Simulation summary

crystal, symmetry, system, functional, remark, result
cubic BiAgBa2, No. 225, -, HSE06, -, calculated minimum direct band gap 0.76 eV; calculated SOC-corrected band gap 0.23 eV; calculated minimum direct band gap with spin-orbit coupling 0.70 eV
hexagonal Zr5Ge3, No. 193, "substitutional Ta impurity at the Zr site (15-fold site), 10% Ta doping", PBEsol, -, DOS within ~0.4 eV of EF 0.593 states/eV per atom
monoclinic ordered CdPbAs1.5P0.5, No. 5, (001) surface plane, r2SCAN+rVV10, -, surface energy γ 0.60 J/m²
FrRbLuInI6, F-43m, -, LDA, doubtful: it includes the strain energy of another functional's geometry, ΔEf -1.45 eV per atom
monoclinic NiCuYS4, No. 8, -, r2SCAN+rVV10, -, volumetric mass density 4.43 g/cm3; energy relative to the most stable decomposition products 190 meV atom⁻¹; crystal binding energy relative to isolated atoms 4.61 eV per atom; DOS at EF 0.16 per eV per atom
α-germanium monoselenide, No. 62, "ε_[010] = -0.75%, uniaxial", r2SCAN, -, hole conductivity effective mass (directional harmonic mean) 0.982 mₑ
orthorhombic La2Sr2O5, No. 64, -, "HSE06, on the structure from r2SCAN", -, HSE06 electronic dielectric constant 4.00
orthorhombic Al2FePu, No. 63, -, r2SCAN, -, shear elastic modulus 56 GPa; modulus of elasticity 138 GPa